First-principles data

crystal, space group, method, result
Ti4AgAu, P4/mmm, r2SCAN, elastic modulus c11 217 GPa; elastic modulus c12 56.3 GPa; elastic modulus c13 122 GPa; elastic modulus c33 163 GPa; elastic modulus c44 91.4 GPa; elastic modulus c66 39.5 GPa
LaCoTeO6, P312, r2SCAN+U, elastic modulus c11 273 GPa; elastic modulus c12 127 GPa; elastic modulus c13 103 GPa; elastic modulus c33 208 GPa; elastic modulus c44 62.5 GPa; elastic modulus c15 -26.6 GPa
alpha-zinc orthovanadate, -, r2SCAN, elastic modulus c11 182 GPa; elastic modulus c12 74.4 GPa; elastic modulus c13 106 GPa; elastic modulus c22 221 GPa; elastic modulus c23 111 GPa; elastic modulus c33 201 GPa
Ba2SmInSe5, Cmc2_1, r2SCAN+rVV10 and r2SCAN, elastic modulus c11 88.9 GPa; elastic modulus c12 24.1 GPa; elastic modulus c13 32.4 GPa; elastic modulus c22 53.3 GPa; elastic modulus c23 28.0 GPa; elastic modulus c33 59.2 GPa
NiPtCu2, C2/m, r2SCAN, elastic modulus c11 322 GPa; elastic modulus c12 126 GPa; elastic modulus c13 143 GPa; elastic modulus c22 343 GPa; elastic modulus c23 153 GPa; elastic modulus c33 305 GPa
stannite-type CuZn2GaSe4, -, r2SCAN, elastic modulus c11 93.2 GPa; elastic modulus c12 54.5 GPa; elastic modulus c13 54.9 GPa; elastic modulus c33 93.7 GPa; elastic modulus c44 42.5 GPa; elastic modulus c66 43.0 GPa
Nd2Cu(SO4)2(TeO3)2, P-1, r2SCAN, elastic modulus c24 -1.5 GPa; elastic modulus c25 -7.3 GPa; elastic modulus c26 0.3 GPa; elastic modulus c34 1.5 GPa; elastic modulus c35 -5.7 GPa; elastic modulus c36 13.5 GPa
Nb4MoRu3, Pmmm, r2SCAN, elastic modulus c44 93.4 GPa; elastic modulus c55 83.6 GPa; elastic modulus c66 76.2 GPa